Calculations on amorphous Sb34Ge12Se54 with r2SCAN+rVV10 (remark: a learned potential made the glass) yield an average BEC of Ge of 2.20 e, an average BEC of Sb of 2.42 e and an average BEC of Se of -2.00 e.
Calculations on triclinic Al<sub>2</sub>BaS<sub>6</sub>Si (P1) with r2SCAN + SOC yield a bandgap (r2SCAN, SOC included) of 3.26 eV.
With r2SCAN+U, we obtain for K2NaUCl6 (P21/c) an energy above the ground-state hull of 27 meV/atom and a density of 3.09 g/cc.
Calculations on rhombohedral Fe<sub>8</sub>VY<sub>3</sub> (R3m) with r2SCAN + SOC yield an orbital moment of V for c-axis magnetisation of -0.038 μB and a V orbital magnetic moment (spin quantization axis along a) of -0.036 μB.
With DFT (r2SCAN), we obtain for non-crystalline Se<sub>0.36</sub>Ge<sub>0.34</sub>As<sub>0.3</sub> (remark: a learned potential made the glass) a zero-frequency dielectric constant of 15.700.
Calculations on orthorhombic CrO<sub>7</sub>SbY<sub>2</sub> (Imma) with hybrid DFT (HSE06) yield a calculated smallest valence-to-conduction band separation at the same k-point of 4.06 eV, a density of 5.86 g/cc and an energy relative to competing phases of -11 meV/atom.
With DFT (r2SCAN), we obtain for LaNiRhB2C (I-4m2) a shortest B–C distance of 1.50 Å, a shortest Ni–B distance of 2.17 Å, a shortest Rh–B distance of 2.17 Å and a shortest La–C distance of 2.69 Å.
With DFT (r2SCAN), we obtain for Sr6Ag5 (Immm) (remark: metallic, and in good metals electrons carry most of the heat) a B/G of 2.35, a compressional wave velocity of 2.89 km/s, a shear-wave speed c<sub>s</sub> of 1.51 km/s, an average acoustic velocity of 1.68 km/s, a Debye temperature of 157 K and a minimum phonon thermal conductivity of 0.32 W/m·K.
With DFT (r2SCAN), we obtain for YHfZr2 (Cmmm) a cell volume per atom of 24.8 A^3/atom.
Calculations on non-crystalline Si<sub>0.84</sub>Ca<sub>0.09</sub>B<sub>0.07</sub>O<sub>1.88</sub> with r2SCAN+rVV10 (remark: a learned potential made the glass) yield a density of 2.329 g/cc, a modulus of elasticity in tension of 61.956 GPa, a mean number of nearest neighbours around a cation of 4.087, an average bond length of 1.702 Å and an energy of formation of -2.976 eV atom⁻¹.
Calculations on an Y dopant on a Ca site in tetragonal Ag<sub>2</sub>CaO<sub>4</sub> (I4<sub>1</sub>/a) (host decomposition products as atomic reservoirs) with r2SCAN with HSE06 band edges (remark: further charges may be stable) yield a midgap formation energy of -0.69 eV.
Calculations on YbCo4O8 (C2/m) with r2SCAN+U yield an O 2p orbital occupancy per atom of 4.9 and an O 2p-band center vs. VBM (occupied states) of -3.50 eV.
Calculations on orthorhombic Co<sub>6</sub>ScZn<sub>6</sub> (Immm) with DFT (r2SCAN) yield a main component V<sub>zz</sub> of the EFG tensor at Sc of -0.89 ×10²¹ V/m², an EFG asymmetry parameter η at the Sc site of 0.61, a magnitude of the Sc quadrupole coupling constant of 4.74 MHz and a highest zero-field quadrupole resonance frequency of the Sc nuclei of 0.976 MHz.
Calculations on CaPdAl (Pbcm) with DFT (r2SCAN) yield a calculated E<sub>g</sub> of 0.00 eV.
With DFT (PBEsol), we obtain for Mg2Pt9Ru (P4/mmm) a bulk modulus B of 237 GPa.
Calculations on rhombohedral CaPt<sub>6</sub>Sr<sub>3</sub>Zn<sub>2</sub> (R3m) with DFT (r2SCAN) yield a calculated E<sub>g</sub> of 0.00 eV.
With DFT (r2SCAN), we obtain for rhombohedral LaNi<sub>2</sub>Si (R-3m) a density of 6.80 g/cc, an energy relative to competing phases of -13 meV/atom, a cohesion energy of 5.14 eV atom⁻¹ and a density of states at the Fermi level of 0.57 per eV per atom.
With r2SCAN+rVV10 shifted to the HSE06 gap, we obtain for C10H12IN5O3 (P21) a long-wavelength index of refraction of 1.80, a high-frequency dielectric constant ε<sub>∞</sub> of 3.25, a refractive index at a wavelength of 589 nm of 1.85, a Δn (long-wavelength limit) of 0.335, a refractive-index anisotropy at 589 nm of 0.378 and a constringence of 25.
With r2SCAN+rVV10, we obtain for rhombohedral Sb (R-3m) an average Bader volume of Sb of 30.7 Å³.
Calculations on stillwellite-type barium borophosphate (300 K) with DFT (r2SCAN) yield a median group velocity v<sub>g</sub> of the heat carriers in the most thermally resistive direction of 2.1 km/s and a median relaxation time τ of the heat carriers in the most thermally resistive direction of 9.3 ps.
Calculations on wurtzite silver iodide with r2SCAN+rVV10 and r2SCAN yield an electron Fröhlich coupling constant of 0.714, a polaron binding energy for electrons of 11 meV, a polaronic electron mass of 0.22 mₑ, an α<sub>h</sub> of 1.45, a hole polaron binding energy of 22 meV and a polaron mass for holes of 1.2 mₑ.
Calculations on orthorhombic AsCsKLi<sub>4</sub>P (Pmm2) with DFT (PBEsol) yield a CBM effective mass of 0.26 mₑ.
Calculations on hexagonal Ge<sub>9</sub>La<sub>15</sub>O (P6<sub>3</sub>mc) with DFT (r2SCAN) yield an interstitial electron count per f.u. of 0.24.
Calculations on orthorhombic B<sub>4</sub>MnMo<sub>2</sub>W (Amm2) with DFT (r2SCAN) yield a bulk modulus B of 292 GPa.
Calculations on triclinic AlAs<sub>6</sub>Be<sub>2</sub>GaSi<sub>2</sub> (P1) with DFT (PBEsol) (remark: doubtful) yield a CBM effective mass of 0.34 mₑ.
Calculations on monoclinic Au<sub>2</sub>SbSr<sub>2</sub> (C2/m) with r2SCAN+rVV10 yield a CIELAB lightness L* of 71, a CIELAB red-green coordinate a* of 1, a b* value of -4 and a CIELAB chroma C* of 4.
Calculations on rhombohedral Cl<sub>2</sub>H<sub>2</sub>Pa (R-3m) with r2SCAN+rVV10 yield a calculated monolayer band gap in one spin channel of 3.37 eV.
Calculations on tetragonal CoNNi<sub>2</sub>Pd (P4/mmm) with hybrid DFT (HSE06) yield a wavenumber of the lowest-lying optical phonon at the Brillouin zone centre (negative if imaginary) of 80.31 cm-1.
With DFT (PBEsol), we obtain for the (11-20) hexagonal Cu<sub>4</sub>Hf<sub>3</sub>Si<sub>2</sub> surface (P-62m) a specific surface energy of 2.33 J m-2.
With rVV10, we obtain for W4S5Se3 (Pm) a cell volume per atom of 20.1 A^3/atom.
Calculations on rhombohedral perovskite potassium niobate ((10-10)-plane biaxial strain: +1%) with B3PW91 yield a calculated direct band gap of 4.566 eV.
Calculations on triclinic Pt<sub>7</sub>Rh<sub>4</sub>Ta (P-1) with DFT (r2SCAN) yield a ρ × λ (worst axis) of 10.8 ×10⁻¹⁶ Ω m².